Calculated properties

| Compound | Symmetry | Functional | Result |
|---|---|---|---|
| RhSbSc | F4̄3m, cubic | DFT (r2SCAN) | electron phonon coupling lambda 0.48; three lowest branches share of lambda 34 %; superconducting temperature 0.96 K; superconducting temperature anisotropic 1.0 K; superconducting temperature by McMillan's formula 1.1 K; superconducting temperature by Allen and Dynes formula 1.1 K |
| Zr10NiSnSb4 | I422 | DFT (r2SCAN) | shear modulus 57.1 GPa; Young's modulus 148 GPa; Poisson ratio 0.29; density 7.59 g/cm³; hydrostatic bulk modulus 117 GPa; universal anisotropy index 0.49 |
| LaNiCuIn5 | Imm2 | DFT (r2SCAN) | colour CIELAB (L*) 82; colour CIELAB (a*) 1; colour CIELAB (b*) 0.00; colour CIELAB (C*) 1 |
| Cu2CdSiTeS3 | Cm | r²SCAN with the gap of HSE06, with independent particles | highest principal refractive index at 1310 nm 2.77 |